With DFT (PBEsol), we obtain for BaCaZr2O6 (P4/mmm) a cell volume of 141.3 Å³ and a number of atoms in the cell of 10.

Calculations on orthorhombic Al6GaPAs6 (Imm2) with DFT (PBEsol) yield a cell volume (Z = 2) of 645.9 Å³.

With DFT (PBEsol), we obtain for trigonal Zn2MgSSe2 (P3m1) a cell volume of 108.5 Å³ and a number of atoms in the cell of 6.

With DFT (r2SCAN), we obtain for monoclinic Sn3Y2N6 (C2/m) a cell volume (22 atoms) of 305.6 Å³.

Calculations on NiGe (P213) with MS1 yield a cell volume (Z = 4) of 100.4 Å³ and a volume per atom of 12.55 Å³.

With DFT (PBE), we obtain for tetragonal Sn6Ni4Er (I-42m) a cell volume of 434.9 Å³ and a number of formula units Z of 2.

With DFT-LDA, we obtain for orthorhombic Sn3VO8 (Immm) a cell volume of 276.4 Å³ and a number of formula units Z of 2.

Calculations on monoclinic C4H8N2OS (P2_1/c) with rVV10 yield a cell volume of 613.7 Å³ and a number of formula units Z of 4.

Calculations on CrZn (P4/nmm) with DFT (r2SCAN) yield a cell volume (Z = 2) of 50.69 Å³ and a volume per atom of 12.67 Å³.

With DFT (PBE), we obtain for orthorhombic ZrGeH2 (Pmm2) a cell volume (Z = 3) of 155.1 Å³ and a volume per atom of 12.92 Å³.

With r2SCAN+rVV10, we obtain for monoclinic Al5Co2Ti (P2/m) a cell volume (8 atoms) of 108.9 Å³.

With hybrid DFT (HSE06), we obtain for fluorite-type platinum dialuminide a cell volume (12 atoms) of 205.9 Å³.